Calculated properties

formula  symmetry  theory  remark  result
FeSi  P6/mmm, hexagonal  HISS  doubtful  unit cell volume (6 atoms) 83.34 Å³
NbV3O8  Cm, monoclinic  r2SCAN+U  -  unit cell volume (Z = 2) 292.3 Å³
MgHfN2  R-3m  r2SCAN+rVV10  -  unit cell volume (hexagonal axes, 12 atoms) 133.7 Å³
Bi3Te2Se  P3m1, trigonal  DFT-LDA  -  unit cell volume 377.4 Å³; number of atoms in the cell 12
ScAlSi2  P-3m1, trigonal  HSE  -  unit cell volume 141.8 Å³; number of formula units Z 2
Ba2SrFeN3  P61  r²SCAN  -  unit cell volume (42 atoms) 902.6 Å³
NaI  Fm-3m, cubic  RPBE  -  unit cell volume 298.8 Å³; number of atoms in the cell 8; volume per atom 37.34 Å³
NiO  Fm-3m  PET-OMat-S (machine-learned potential)  not the ground state  unit cell volume (8 atoms) 75.45 Å³
SrAgPO4  Cmcm, orthorhombic  HSE  -  unit cell volume (28 atoms) 398.7 Å³
GaAlNSb  P3m1, trigonal  GGA-PBEsol  -  unit cell volume (4 atoms) 73.34 Å³
BaTi2HfO6  R3, rhombohedral  GGA-PBE  doubtful  unit cell volume (hexagonal axes) 385.2 Å³; number of formula units Z 3
Sc2Co3Sn2  R3m, rhombohedral  GGA-PBEsol  -  unit cell volume (hexagonal axes, 21 atoms) 335.3 Å³; volume per atom 15.97 Å³